DFT results

r2SCAN+rVV10 run on Au(001) coating on NaCl(001) finished: interface spacing = 2.99 Å
r2SCAN+rVV10 run on AgMg(110) coating on N-terminated tungsten carbide-structured TaN(0001) finished: interface spacing = 1.57 Å
r2SCAN+rVV10 run on Au(111) coating on MgSiN2(010) finished: interface spacing = 2.14 Å
r2SCAN+rVV10 run on W(110) coating on BaO(001) finished: interface spacing = 2.38 Å
r2SCAN+rVV10 run on Rh(111) on PdSi(111) (MnP structure) finished: interface spacing = 1.72 Å
r2SCAN+rVV10 run on In(101) coating on polar orthorhombic hafnia-structured ZrO2(100) finished: interface spacing = 2.28 Å
r2SCAN+rVV10 run on Ag(001) on Al2SiO5(001) (andalusite structure) finished: interface spacing = 2.05 Å
r2SCAN+rVV10 run on Ag(001) coating on rutile-structured TiO2(101) finished: interface spacing = 2.14 Å
r2SCAN+rVV10 run on Nb(110) on Ni2Si(100) (Co2Si structure) finished: interface spacing = 1.73 Å
r2SCAN+rVV10 run on V(110) coating on La2O3(0001) finished: interface spacing = 1.17 Å
r2SCAN+rVV10 run on W(110) coating on corundum-structured Al2O3(11−20) finished: interface spacing = 1.63 Å
r2SCAN+rVV10 run on Ir(001) coating on CaSnO3(001) finished: interface spacing = 1.42 Å